1. B1 potassium iodide: r2SCAN0 Θ<sub>D</sub> 137 K [experiment: Debye temperature 125.4 K (rock salt, from elastic constants)]
2. CrB-type NbB in Cmcm: PBE0 Θ<sub>D</sub> 795 K [experiment: Debye temperature 566 K (0 K)]